TaNb4Te4 (I4/m), pair: Nb Ta
functional: a learned potential, in random cells that it relaxed and DFT didn't
ordering energy from a machine-learned potential: 26 meV/atom